First-principles data

rhombohedral Ni3Pt4 in R3 | r²SCAN | magnetic polarization J: 0.51 T | spin polarisation at the Fermi level: -63 %
Cr2AgAu9 in P4/mmm | r²SCAN | magnetic polarization J: 0.51 T | spin polarisation at the Fermi level: -24 %
monoclinic Mn2Se3S in Pm | r2SCAN+rVV10 | magnetic polarization J: 0.58 T | spin polarisation at the Fermi level: 82 %
BaCaMoF7 in P21/c | r2SCAN+U | magnetic polarization J: 0.23 T
C5H5CoN7O2 in P21/c | r2SCAN+rVV10 | magnetic polarization J: 0.17 T
tetragonal Mg30FeNbO32 in P4/mmm | r2SCAN+U | magnetic polarization J: 0.019 T
Nb2V2W3 in C2/m | r²SCAN | magnetic polarization J: 0.093 T | spin polarisation at the Fermi level: -22 %
PbCoPtO6 in P-31c | r2SCAN+U | magnetic polarization J: 0.11 T | spin polarisation at the Fermi level: -94 %
monoclinic Fe4AlGe in C2/m | r²SCAN | magnetic polarization J: 1.57 T | spin polarisation at the Fermi level: -30 %
FeRhS4 in P21/c | r²SCAN | magnetic polarization J: 0.12 T | spin polarisation at the Fermi level: 72 %
orthorhombic V2CrGe6 in C222 | r²SCAN | magnetic polarization J: 0.18 T | spin polarisation at the Fermi level: -48 %
U6Fe16Si7C in Fm-3m | r²SCAN | magnetic polarization J: 0.61 T | spin polarisation at the Fermi level: -36 %